DFT results

Within DFT (r2SCAN), a random substitutional alloy of Gd0.125Y0.875AlO3 (Pnma) is found to have a mean absolute spin magnetic moment within Gd atomic spheres of 6.85 Bohr magnetons.

A random substitutional alloy of BaNb0.25Ti0.75O3 (Pm-3m) was studied in DFT (r2SCAN), where its mean absolute spin magnetic moment within Ti atomic spheres equals 0.05 Bohr magnetons.

A random substitutional alloy of Co0.25Zn0.75Pt (P4/mmm) was studied in DFT (r2SCAN), where its mean absolute spin magnetic moment within Co atomic spheres equals 2.20 Bohr magnetons and its mean absolute spin magnetic moment within Pt atomic spheres equals 0.09 Bohr magnetons.

Within r²SCAN+U, a random substitutional alloy of La2NiPt0.75Mn0.25O6 (P2_1/c) is found to have a mean absolute spin magnetic moment within Ni atomic spheres of 1.66 Bohr magnetons, a mean absolute spin magnetic moment within Mn atomic spheres of 2.76 Bohr magnetons and a mean absolute spin magnetic moment within Pt atomic spheres of 0.06 Bohr magnetons.

Within r²SCAN+rVV10, a random substitutional alloy of Y3Zr3FeSb2 (P-62m) (remark: The cell didn't keep the structure that is given, since the atoms of one kind of site moved 0.24 Å together, so its values are those of a distorted form) is found to have a mean absolute spin magnetic moment within Y atomic spheres of 0.10 Bohr magnetons, a mean absolute spin magnetic moment within Zr atomic spheres of 0.16 Bohr magnetons and a mean absolute spin magnetic moment within Fe atomic spheres of 2.22 Bohr magnetons.